rhombohedral Ga4AlSb5 (R3m, rhombohedral)
functional: GW (G0W0 from r2SCAN)
calculated least direct gap: 0.92 eV
quasiparticle weight at valence top: 0.76
quasiparticle weight at conduction bottom: 0.77
calculated band gap with spin-orbit coupling: 0.71 eV
calculated least direct gap with spin-orbit coupling: 0.71 eV
measured: Al0.2Ga0.8Sb (alloy, F-43m): band gap = 0.94 eV (300 K, cast ingot, p-type 8.6e17 to 2.8e18 cm-3, optical)

cubic ZnIn2 (Fm-3m, cubic), cadmium substitutional on indium, 1 in 16
functional: optPBE-vdW
remark: doubtful: it includes the strain energy of another functional's geometry
substitution energy: -0.07 eV

film of antiperovskite Ti3AlN(100) on cubic SrO(100)
functional: r2SCAN+rVV10 with HSE06 band edges
remark: this method failed a lab check: a barrier's change between two metals on one substrate
electron barrier: 0.614 eV
hole barrier: 4.16 eV

monoclinic CaTi2O5 (C2, monoclinic)
functional: DFT (r2SCAN)
largest electrons' part of the Pockels coefficient: 1.60 pm/V

pyrite-type PtP2 (Pa-3)
functional: DFT (r2SCAN)
bulk modulus: 192 GPa

triclinic C24H26N4O14Zn (P-1, triclinic)
functional: r2SCAN+rVV10
field gradient Vzz (Zn): 4.31 ×10²¹ V/m²
field gradient's asymmetry (Zn): 0.40
quadrupole coupling size (Zn): 12.7 MHz
highest NQR line (Zn): 3.70 MHz

zircon-type BiVO4
functional: DFT (r2SCAN)
band gap's slope at 300 K: -0.47 meV/K
band gap's zero point shift: -371 meV
band gap's shift at 300 K: -451 meV
band gap's change from 0 to 300 K: -80 meV
mean electronic permittivity: 5.30

monoclinic Pb2HgSnTeSe3 (Pm, monoclinic)
functional: DFT (r2SCAN)
density of states within about 0.2 eV of the Fermi level: 0.087 states/eV per atom

monoclinic Dy2Te4O11 (C2/c, monoclinic)
functional: DFT (r2SCAN)
shear modulus: 42.5 GPa
Young's modulus: 104 GPa
Poisson ratio: 0.23
density: 6.82 g/cm³
hydrostatic bulk modulus: 57.1 GPa
universal anisotropy index: 1.2

hexagonal KSr(CO3)F (P-6m2, hexagonal)
functional: DFT (r2SCAN)
elastic constant (C11): 91.2 GPa
elastic constant (C12): 41.4 GPa
elastic constant (C13): 18.9 GPa
elastic constant (C33): 109 GPa
elastic constant (C44): 16.1 GPa

rhombohedral Ca2Rh3Ni (R-3m, rhombohedral)
functional: PBEsol+DMFT
largest lasting moment of a d shell in the paramagnet: 0.142 μB
largest instantaneous moment of a d shell: 1.137 μB

orthorhombic Li4Ca(BO3)2 (Pnnm, orthorhombic), silicon substitutional on boron
functional: r2SCAN with HSE06 band edges
emission width at 300 K (hole capture at charge 0): 0.88 eV

orthorhombic BaCeCuTeSe2 (Cmcm, orthorhombic)
functional: r2SCAN+rVV10
energy above hull: 21 meV/atom
cohesive energy: 4.79 eV/atom
density: 5.81 g/cm³
formation energy with spin-orbit coupling: -1.688 eV/atom

monoclinic Pb2CdTeO6 (C2/c, monoclinic)
functional: DFT (r2SCAN)
elastic constant (C44): 41.4 GPa
elastic constant (C55): 31.6 GPa
elastic constant (C66): 40.5 GPa
elastic constant (C15): 2.1 GPa
elastic constant (C25): -0.4 GPa
elastic constant (C35): 2.6 GPa

orthorhombic CsCuO2 (Cmcm, orthorhombic)
functional: DFT (PBEsol)
remark: without LO-TO splitting
top optical phonon: 659 cm⁻¹

orthorhombic Ru2PtCuAl2 (Cmmm, orthorhombic), neutral aluminum vacancy, 24-atom cell, from the pure elements
functional: DFT (r2SCAN)
defect formation energy: 4.20 eV

tetragonal CoNiTe2O2 (P4mm, tetragonal), -2.4% biaxial strain in the (001) plane
functional: PBEsol+DMFT
largest lasting moment of a d shell in the paramagnet: 1.391 μB
largest instantaneous moment of a d shell: 1.669 μB

tetragonal YIr4B4 (P4_2/n, tetragonal), B_Ir–Ir_B double antisite, charge: 0
functional: DFT (r2SCAN)
energy to exchange two nearby atoms: 4.16 eV

monoclinic Mg2C3 (C2/m, monoclinic), electrons in the conduction band
functional: HSE06 + SOC
Seebeck coefficient at 900 K (doping 1e+18 per cm³): -656 μV/K
Seebeck coefficient at 900 K (doping 1e+19 per cm³): -459 μV/K
Seebeck coefficient at 900 K (doping 1e+20 per cm³): -272 μV/K
Seebeck coefficient at 900 K (doping 1e+21 per cm³): -124 μV/K

tetragonal CaLaRu2Sn2 (P4mm, tetragonal)
functional: DFT (r2SCAN)
volume: 24.5 Å³ per atom

CrVO3 (P1)
functional: r2SCAN+U
electron mass (at 2° from a): 4.8 m_e
electron mass (at 17° from the normal to the ac plane): 18 m_e

C15 NbCo2 (Fd-3m, cubic), rhodium substitutional on niobium, 1 in 8
functional: DFT (r2SCAN)
remark: doubtful: the cells may be in different spin or electronic states, so their differences needn't come from the stated change
lattice constant a: 6.759 Å
mean distance from the doped site to its 16 nearest neighbours: 2.792 Å
change in volume per atom: 3.848 %

Mg2Rh3O8 (C2/m)
functional: DFT (r2SCAN)
elastic constant (C46): -1.3 GPa

B1 CaO, sulfur substitutional on oxygen, in the growth that favours it most
functional: r2SCAN with HSE06 band edges
formation energy with Fermi level at valence band top (charge 0): 2.07 eV

orthorhombic ScZrZn4 (Immm, orthorhombic)
functional: DFT (r2SCAN)
absorption of a small sphere in water (400 to 700 nm): 21 μm²/μm³
absorption of a small sphere in water (700 to 1350 nm): 6.6 μm²/μm³

orthorhombic Ta2Ni5 (Ibam, orthorhombic)
functional: DFT (r2SCAN)
mean interband ε2 from 800 to 2500 nm: 47

Sr2Ag4In3 (Cmce)
functional: DFT (r2SCAN)
unscreened plasma energy of free electrons: 4.23 eV
least unscreened plasma energy over polarisations: 4.03 eV
lowest plasmon: 9.54 eV
plasmonic quality −ε1/ε2 at 633 nm: 1.1
sunlight absorbed by an opaque piece: 26 %
daylight through a 10 nm film: 34 %

orthorhombic NaCu2O2 (Pnma, orthorhombic), at 300 K
functional: DFT (r2SCAN)
lattice thermal conductivity: 8.7 W/(m K)
isotopically pure lattice thermal conductivity: 8.9 W/(m K)
lattice thermal conductivity in 100 nm grains: 6.0 W/(m K)
lattice thermal diffusivity: 3.0 mm²/s
isochoric heat capacity: 2.90 MJ/(m³ K)
heat capacity weighted anharmonic linewidth percent of frequency: 1.6

bilayer KC2H3O3
functional: r2SCAN+rVV10
remark: this method failed a lab check: normal stiffness
normal stiffness: 36.3 GPa/nm

hexagonal Cr2AlC(10-10) on NiAs-type RhTe(10-10)
functional: r2SCAN+rVV10
work of separation: 1.26 J/m²
shortest distance across: 2.41 Å
contact potential: -0.366 eV

tetragonal Ca2Ag3GaAl4 (P-4m2, tetragonal)
functional: DFT (r2SCAN)
unscreened plasma energy of free electrons: 5.72 eV
least unscreened plasma energy over polarisations: 4.93 eV
lowest plasmon: 12.04 eV
plasmonic quality −ε1/ε2 at 633 nm: 0.20
sunlight absorbed by an opaque piece: 32 %
daylight through a 10 nm film: 28 %

Nb3Hf on amorphous ZrO2
functional: DFT (r2SCAN)
remark: a learned potential made the glass; this method failed a lab check: effective work function on HfO₂
effective work function: 3.883 eV